Simulation summary

a fit to the RPA's screening (on r²SCAN's bands) gives ordered In0.5Al0.5TeI0.5Br0.5 (space group P3m1, no. 156) a screening parameter μ of 1.12 Å⁻¹.
a fit to the RPA's screening (on r²SCAN's bands) predicts that Li2GeS3 (lithium metathiogermanate) (space group Cmc2_1, no. 36) has a screening parameter μ of 1.20 Å⁻¹.